At the r²SCAN+rVV10 level, Rb8Ge4Sb4O3S13I4 [P1, No. 1] shows a compression modulus of 16 GPa.
At the PBEsol level, Hf3ZrN [Pm-3m] shows a compression modulus of 154 GPa.
According to r²SCAN+rVV10, CaGa2I6 [R3] has a compression modulus of 11 GPa.
At the r²SCAN+rVV10 level, BiZrO4 [P-1, No. 2] shows a compression modulus of 152 GPa.
According to r2SCAN, V6RhCu [Pm-3, No. 200] has a compression modulus of 215 GPa.
According to PBEsol, Ga2Se3S2 [Cm] has a compression modulus of 26 GPa.
At the r²SCAN+rVV10 level, Bi2Sb2Te3Se3 [R3m, No. 160] shows a compression modulus of 32 GPa.
According to r2SCAN, Pd9SnGe2 [P4/mmm, No. 123] has a compression modulus of 174 GPa.
At the r2SCAN level, Sr8InGa2 [C2/m, No. 12] shows a compression modulus of 20 GPa.
According to r2SCAN, Y4Ga2O [P21/m, No. 11] has a compression modulus of 62 GPa.
At the r2SCAN level, Ti4Nb2C3S3 [C2/c] shows a compression modulus of 193 GPa.
According to r2SCAN, Sc3NiZn [Cmcm, No. 63] has a compression modulus of 82 GPa.